Computed values

- Zn3InAlSe5S (R3, #146): r2SCAN cell volume V (hexagonal axes) 794.6 Å³, number of atoms in the cell 33
- Pd8Sn2Bi (C2/m, #12): SevenNet-0 (machine-learned potential) conventional cell volume (Z = 2) 383.4 Å³
- TiO2 (Pnma, #62): PBE volume of the unit cell 204.5 Å³, number of formula units Z 4
- NbZr3Se6Te2 (P3m1, #156): optPBE-vdW unit cell volume (Z = 1) 325.8 Å³
- Ag2CrO2 (P-3m1, #164): PBEsol+U volume of the conventional unit cell (5 atoms) 64.40 Å³, volume per atom 12.88 Å³
- rhombohedral BiAlO3 (R3c): PBE+D3(BJ) cell volume V (hexagonal axes) 334.8 Å³, number of atoms in the cell 30
- ZrPdSi2 (Pmn21): PBEsol unit cell volume (Z = 2) 123.2 Å³
- YbNi2Ge2 (I4/mmm, #139): r2SCAN volume of the conventional unit cell 159.1 Å³, number of formula units Z 2
- Mn3CdN (Pm-3m, #221): r2SCAN (remark: not the ground state) unit cell volume (5 atoms) 66.43 Å³
- B2 ZnTi: PBEsol cell volume V 29.84 Å³, number of atoms in the cell 2
- MgRuCo2C (P4/mmm, #123): SevenNet-0 (machine-learned potential) unit cell volume (5 atoms) 57.94 Å³
- Li3NiCoMnO6 (C2, #5): r²SCAN+U cell volume 201.1 Å³, number of atoms in the cell 24
- hexagonal close-packed Y: r2SCAN cell volume V (2 atoms) 67.06 Å³
- Sc6Cu5Si (Cmmm): r2SCAN volume of the unit cell 409.9 Å³, number of formula units Z 2
- Ir4Cu (I4/m, #87): r2SCAN unit cell volume (Z = 2) 137.6 Å³
- In2AlB3As6 (P-6): rev-vdW-DF2 volume of the unit cell (12 atoms) 276.0 Å³, volume per atom 23.00 Å³
- C15 HfV2 (Fd-3m, #227): PET-OMATPES (a learned potential that was trained on r²SCAN), at its own relaxed structure and not DFT's (remark: in space group I4_1/amd) cell volume V (Z = 8) 398.2 Å³
- HfMn2Pd9 (R-3m, #166): PBE unit cell volume (hexagonal axes, 36 atoms) 559.1 Å³, volume per atom 15.53 Å³
- CsMg4Sb3 (P4/mmm, #123): r²SCAN+rVV10 unit cell volume (Z = 1) 253.3 Å³
- HfWZn4 (F-43m, #216): HSE03 unit cell volume (24 atoms) 360.2 Å³
- Li4CaAs2 (R-3m): r²SCAN+rVV10 cell volume V (hexagonal axes) 373.0 Å³, number of formula units Z 3, volume per atom 17.76 Å³
- V2PAsS6 (Cm, #8): PBE+D3(BJ) volume of the unit cell 385.8 Å³, number of formula units Z 2
- SnGe3SSe3 (R3m): PBEsol unit cell volume (hexagonal axes) 533.1 Å³, number of formula units Z 3
- ZrPdGe (Pnma, #62): r²SCAN+D3(BJ)+SOC volume of the unit cell 202.4 Å³, number of atoms in the cell 12